Computed values

- MoSSe (No. 160), substitutionally disordered alloy: DFT-HSE06 band gap from the valence band maximum to the conduction band edge near k = (0.33, 0.33, 0) 1.50 eV, band gap from the valence band maximum to the conduction band edge near k = (0.33, 0.34, 0.5) 1.51 eV
- MgSi(P₀.₃₆₆₅As₀.₆₃₃₅)₂ (No. 122), substitutionally disordered alloy: DFT-HSE06 band gap from the valence band maximum to the conduction band edge near k = (0.1, 0, 1) 2.22 eV
- Sb₂S₀.₃₁₂Se₂.₆₈₈ (No. 62), substitutionally disordered alloy: DFT-HSE06 band gap to the lowest conduction band at (0.5, 0, 0) on the Brillouin zone boundary 1.70 eV, band gap from the valence band maximum to the conduction band edge near k = (0.04, 0.28, 0.01) 1.81 eV
- InAlP (In fraction 0.631) (No. 216), substitutionally disordered alloy: DFT-HSE06 band gap from the valence band maximum to the conduction band edge at X 2.31 eV